DFT results

At the MACE-MPA-0 (machine-learned potential) level, MgNa2Se4Zr (P2/m) shows a volume of the unit cell (8 atoms) of 189.1 Å³.
According to r2SCAN+U+rVV10, Br6MgV2 (C2/m) has a volume of the unit cell of 466.0 Å³, a number of formula units Z of 2 and a volume per atom of 25.89 Å³.
According to DFT-PBEsol, Na2CdO2 (Pbcn) has a cell volume of 292.6 Å³ and a number of atoms in the cell of 20.
According to DFT-PBEsol, InPd2Pu2 (P4/mbm) (remark: not the ground state) has a cell volume V of 215.8 Å³ and a number of formula units Z of 2.
At the DFT-r2SCAN level, AuGaSiO5 (Pmma) shows a volume of the conventional unit cell of 210.7 Å³ and a number of atoms in the cell of 16.
At the MACE-MPA-0 (machine-learned potential) level, FeNi6Zn (P4/mmm) shows a unit cell volume (8 atoms) of 90.32 Å³.
According to r2SCAN+rVV10, Mo3S6Se2Ta (Pmm2) has a unit cell volume of 228.0 Å³, a number of formula units Z of 1 and a volume per atom of 19.00 Å³.
At the HSE06+D3(BJ) level, S5Se3Zr4 (Cm) shows a volume of the conventional unit cell of 536.1 Å³ and a number of formula units Z of 2.
At the SCAN level, Zr4V2C3 (P31m) shows a volume of the unit cell of 133.9 Å³ and a number of atoms in the cell of 9.
According to DFT-r2SCAN, CLa2Si (Cmcm) has a unit cell volume of 379.2 Å³ and a number of atoms in the cell of 16.
According to DFT-r2SCAN, AgCl6Cs2Ir (Fm-3m) has a cell volume V (Z = 4) of 1064 Å³ and a volume per atom of 26.60 Å³.
According to PET-MAD-S 1.6 (machine-learned potential), Al3As2Ga2N3 (C2) has a unit cell volume (Z = 2) of 294.4 Å³.
According to DFT-PBE, La2Os2CuBr (P-3m1) has a volume of the unit cell of 324.6 Å³ and a number of atoms in the cell of 12.
According to CHGNet 0.3.0 (machine-learned potential), CdO2Sn (I4mm) (remark: doubtful: it relaxed to a cell whose proportions differ from the given one's by over 8%) has a unit cell volume of 180.6 Å³ and a number of formula units Z of 2.
At the r2SCAN+U level, NaCu2AmF8 (I422) shows a unit cell volume (24 atoms) of 307.4 Å³.
At the DFT-r2SCAN level, Ca3Fe2O7 (P21) shows a unit cell volume (Z = 2) of 271.0 Å³ and a volume per atom of 11.29 Å³.
According to optB88-vdW, GeO2 (Fddd) has a conventional cell volume (24 atoms) of 267.4 Å³ and a volume per atom of 11.14 Å³.
According to vdW-DF3-opt2, L21 MnNi2Sn has a volume of the conventional unit cell of 216.6 Å³, a number of formula units Z of 4 and a volume per atom of 13.54 Å³.
At the PBE+D3(BJ) level, AlBAs2 (P-6m2) shows a volume of the conventional unit cell of 84.14 Å³ and a number of formula units Z of 1.
According to DFT-PBEsol, Co5CuNi2 (P3m1) has a unit cell volume of 84.69 Å³, a number of formula units Z of 1 and a volume per atom of 10.59 Å³.
At the r2SCAN+rVV10 level, otavite (CdCO3) (R-3c) shows a cell volume (hexagonal axes) of 339.9 Å³ and a number of atoms in the cell of 30.
At the SevenNet-l3i5 (machine-learned potential) level, GaLa3O (Pm-3m) shows a conventional cell volume of 128.6 Å³ and a number of formula units Z of 1.
According to DFT-r2SCAN, ordered CaSe0.2S0.8 (I4/mmm) has a volume of the conventional unit cell (20 atoms) of 474.2 Å³.
At the DFT-PBE level, H3B7O9 (P1) shows a unit cell volume of 469.3 Å³ and a number of atoms in the cell of 19.
At the DFT-r2SCAN level, SiTi2 (P6_3/mmc) shows a unit cell volume of 89.77 Å³ and a number of formula units Z of 2.
According to PET-MAD-S 1.6+D3(BJ) (machine-learned potential), GaSe (C2/m) has a unit cell volume of 200.9 Å³, a number of atoms in the cell of 8 and a volume per atom of 25.12 Å³.
At the DFT-PBEsol level, PdNi6Au3Sn2 (P-3m1) shows a volume of the unit cell of 165.8 Å³, a number of atoms in the cell of 12 and a volume per atom of 13.81 Å³.
At the BEEF-vdW level, HfTi2In (P4/mmm) shows a unit-cell volume (4 atoms) of 77.62 Å³.
At the DFT-HSE06 level, Er4Si3 (I-43d) shows a conventional cell volume (Z = 4) of 651.6 Å³ and a volume per atom of 23.27 Å³.
At the r2SCAN+rVV10 level, As2NaRh2 (I4/mmm) shows a conventional cell volume of 187.5 Å³ and a number of formula units Z of 2.
According to PET-OMat-S (machine-learned potential), PtZn (P2_13) has a unit-cell volume (Z = 4) of 120.1 Å³.
At the DFT-r2SCAN level, MoSi2-type Al2Fe shows a volume of the unit cell of 75.90 Å³ and a number of formula units Z of 2.